tetragonal InGaTe2 (P4/mmm) / r²SCAN+rVV10 (remark: doubtful) / DOS within ~0.2 eV of EF 0.433 states/eV per atom / mean Fermi speed 8.040 10⁵ m/s
trigonal TaWN (P3m1) / DFT (r2SCAN) / DOS within ~0.2 eV of EF 0.576 states/eV per atom / mean Fermi speed 6.278 10⁵ m/s / G_Hill 45.86 GPa / Hill Young's modulus EH 131.3 GPa / C11 412.6 GPa / C12 220.6 GPa
damiaoite (PtIn2) / DFT (PBE) / DOS within ~0.2 eV of EF 0.396 states/eV per atom / mean Fermi speed 10.99 10⁵ m/s
hcp elemental silver / MS2 / DOS within ~0.2 eV of EF 0.281 states/eV per atom